Simulation summary

TaFeRhIr (I-4m2) / r²SCAN / distance to the convex hull 23 meV atom⁻¹ / energy of cohesion 6.78 eV per atom / DOS at the Fermi level 0.41 per eV per atom / band-structure Sommerfeld coefficient γ_band 3.84 mJ/(mol K²) / volumetric mass density 15.25 g cm⁻³ / formation energy per atom including spin-orbit coupling -0.488 eV per atom
ZnVO3 (Pnma) / r2SCAN+U / S_vib(50 K) 5.0 J/(mol K) / S_vib(100 K) 21.0 J/(mol K) / S_vib(200 K) 60.0 J/(mol K) / S_vib(298 K) 94.5 J/(mol K) / S_vib(600 K) 170.0 J/(mol K) / S_vib(1000 K) 231.0 J/(mol K)
Pd2Co3Ni2 (R3m), -3% biaxial strain in the (11-20) plane / PBEsol+DMFT / electronic specific heat coefficient Cel/T 147.07 mJ/(mol K²)
Y3Mg2RuIr2Zn (Amm2) / r²SCAN / distance to the convex hull 39 meV atom⁻¹ / energy of cohesion 4.77 eV per atom / DOS at the Fermi level 0.31 per eV per atom / band-structure Sommerfeld coefficient γ_band 6.48 mJ/(mol K²) / volumetric mass density 8.06 g cm⁻³ / formation energy per atom including spin-orbit coupling -0.546 eV per atom
Hf2Ta2C3N (Pmmm) / PBEsol / softest optical mode frequency at q = 0 (negative if unstable) 111.1 cm^-1 / coefficient of linear expansion at 300 K averaged over the three principal axes 5.552 ppm/K / average Grüneisen parameter at 300 K 1.777 / CP(T = 300 K) 152.64 J/(mol K) / absolute entropy at 298.15 K 166.88 J/(mol K)
Zr6Ir7Al16 (Fm-3m) / r²SCAN / S_vib(50 K) 64 J/(mol K) / S_vib(100 K) 235 J/(mol K) / S_vib(200 K) 560 J/(mol K) / S_vib(298 K) 806 J/(mol K) / S_vib(600 K) 1282 J/(mol K) / S_vib(1000 K) 1644 J/(mol K)
cubic Hf3N4 (I-43d) / r²SCAN / S_vib(50 K) 11.2 J/(mol K) / S_vib(100 K) 39.2 J/(mol K) / S_vib(200 K) 93.8 J/(mol K) / S_vib(298 K) 141.4 J/(mol K) / S_vib(600 K) 245.0 J/(mol K) / S_vib(1000 K) 329.7 J/(mol K)
Cu6ZnO8 (Fm-3m) / r²SCAN / distance to the convex hull 46 meV atom⁻¹ / energy of cohesion 3.97 eV per atom / DOS at the Fermi level 0.20 per eV per atom / band-structure Sommerfeld coefficient γ_band 7.0 mJ/(mol K²) / volumetric mass density 5.22 g cm⁻³
U2Co3BeSi4 (P-4m2) / r²SCAN / distance to the convex hull 56 meV atom⁻¹ / energy of cohesion 5.25 eV per atom / DOS at the Fermi level 0.59 per eV per atom / band-structure Sommerfeld coefficient γ_band 14.0 mJ/(mol K²) / volumetric mass density 8.95 g cm⁻³ / formation energy per atom including spin-orbit coupling -0.513 eV per atom
Zn2NiV3O8 (C2) / r2SCAN+U / Cv (T = 50 K) 28 J/(mol K) / Cv (T = 100 K) 94 J/(mol K) / Cv (T = 200 K) 206 J/(mol K) / Cv (T = 298 K) 266 J/(mol K) / Cv (T = 600 K) 323 J/(mol K) / Cv (T = 1000 K) 340 J/(mol K)
A-site-ordered perovskite LaCu3Fe4O12 / r2SCAN+U / Cv (T = 50 K) 36 J/(mol K) / Cv (T = 100 K) 134 J/(mol K) / Cv (T = 200 K) 298 J/(mol K) / Cv (T = 298 K) 382 J/(mol K) / Cv (T = 600 K) 464 J/(mol K) / Cv (T = 1000 K) 486 J/(mol K)
NbMoO5 (P4/nmm) / PBEsol+DMFT / electronic specific heat coefficient Cel/T 9.597 mJ/(mol K²)